{"compound": "normal spinel Ga2MgO4", "method": "PBEsol", "cell volume (Z = 8) [Å³]": 585.4}
{"compound": "SnHfO4", "space_group": "#88", "method": "HSE06", "cell volume (Z = 4) [Å³]": 268.2}
{"compound": "Ge4P5N3", "space_group": "#146", "method": "PET-OMat-S (machine-learned potential)", "cell volume (hexagonal axes) [Å³]": 529.6, "number of atoms in the cell": 36}
{"compound": "ZnK2H4", "space_group": "#216", "method": "r2SCAN+rVV10", "cell volume (28 atoms) [Å³]": 424.2, "volume per atom [Å³]": 15.15}
{"compound": "GaB4P5", "space_group": "#160", "method": "HISS", "cell volume (hexagonal axes, 30 atoms) [Å³]": 389.6}
{"compound": "Mo2B3", "space_group": "Cmcm", "method": "PBEsol", "cell volume [Å³]": 185.1, "number of formula units Z": 4}
{"compound": "MnPt2PdCo2", "space_group": "P4mm", "method": "rVV10", "cell volume (6 atoms) [Å³]": 83.59, "volume per atom [Å³]": 13.93}
{"compound": "Al3RhWTi", "space_group": "#38", "method": "SevenNet-0 (machine-learned potential)", "cell volume [Å³]": 182.6, "number of formula units Z": 2}
{"compound": "SnCuPd2", "space_group": "#187", "method": "PBE", "cell volume [Å³]": 74.76, "number of formula units Z": 1}
{"compound": "Zn2Os2LaC", "space_group": "#123", "method": "r2SCAN", "cell volume (6 atoms) [Å³]": 95.55, "volume per atom [Å³]": 15.92}
{"compound": "Ba4Ge3O10", "space_group": "#139", "method": "MACE-MPA-0 (machine-learned potential)", "cell volume [Å³]": 467.0, "number of atoms in the cell": 34}
{"compound": "Co2La3Ge2H3O", "space_group": "#44", "method": "r2SCAN", "cell volume [Å³]": 360.4, "number of formula units Z": 2}
{"compound": "CuAsO4", "space_group": "#15", "method": "r2SCAN", "cell volume (24 atoms) [Å³]": 284.2, "volume per atom [Å³]": 11.84}
{"compound": "MgTi2Hf", "space_group": "#123", "method": "PBEsol", "cell volume (Z = 1) [Å³]": 74.19, "volume per atom [Å³]": 18.55}
{"compound": "hexagonal Laves phase Fe2Sc", "space_group": "#194", "method": "r2SCAN", "cell volume [Å³]": 174.8, "number of atoms in the cell": 12}
{"compound": "Pd10CdIn", "space_group": "C2/m", "method": "PET-OMAD-S (machine-learned potential)", "cell volume [Å³]": 364.4, "number of formula units Z": 2, "volume per atom [Å³]": 15.18}
{"compound": "Mo3Ba2O8", "space_group": "#12", "method": "PET-OMat-S (machine-learned potential)", "cell volume [Å³]": 424.4, "number of atoms in the cell": 26}
{"compound": "FeNi", "space_group": "Pmmn", "method": "SevenNet-l3i5 (machine-learned potential)", "remark": "doubtful: it relaxed to a cell whose proportions differ from the given one's by over 8%", "cell volume [Å³]": 45.26, "number of atoms in the cell": 4}
{"compound": "Ga6Ni5", "space_group": "#71", "method": "r2SCAN", "cell volume [Å³]": 277.6, "number of atoms in the cell": 22}
{"compound": "PtErGe", "space_group": "#62", "method": "PBE", "cell volume (12 atoms) [Å³]": 231.4}
{"compound": "TiSnPb2O6", "space_group": "#25", "method": "MACE-MPA-0 (machine-learned potential)", "cell volume (10 atoms) [Å³]": 137.3}
{"compound": "Pb(BF4)2", "space_group": "C2", "method": "r2SCAN+rVV10", "cell volume (22 atoms) [Å³]": 299.6, "volume per atom [Å³]": 13.62}
{"compound": "Ga2Zn3Ag3", "space_group": "#38", "method": "MACE-MPA-0 (machine-learned potential)", "cell volume (16 atoms) [Å³]": 265.7, "volume per atom [Å³]": 16.61}
{"compound": "MnCo3", "space_group": "R-3m", "method": "SevenNet-0 (machine-learned potential)", "cell volume (hexagonal axes, 12 atoms) [Å³]": 123.0}
{"compound": "CaLa3Se4", "space_group": "Cmmm", "method": "r2SCAN", "cell volume (Z = 2) [Å³]": 446.6, "volume per atom [Å³]": 27.91}
{"compound": "CaGeN", "space_group": "C2/m", "method": "r2SCAN", "cell volume [Å³]": 206.9, "number of formula units Z": 4, "volume per atom [Å³]": 17.24}
{"compound": "C11b Pd2Hf", "method": "PBE", "cell volume (Z = 2) [Å³]": 103.1}
{"compound": "MoZn3N4", "space_group": "#4", "method": "r2SCAN", "cell volume (Z = 2) [Å³]": 199.3, "volume per atom [Å³]": 12.45}
{"compound": "RhVTa2", "space_group": "#123", "method": "r2SCAN", "cell volume (4 atoms) [Å³]": 62.57}
{"compound": "RhMo2S2Se4", "space_group": "#156", "method": "r2SCAN+rVV10", "cell volume [Å³]": 184.4, "number of formula units Z": 1}
{"compound": "FeSr2O4", "space_group": "#139", "method": "r2SCAN", "cell volume [Å³]": 182.6, "number of formula units Z": 2, "volume per atom [Å³]": 13.04}
{"compound": "IrCdRbBrCl5", "space_group": "#1", "method": "r2SCAN", "cell volume (9 atoms) [Å³]": 275.3, "volume per atom [Å³]": 30.59}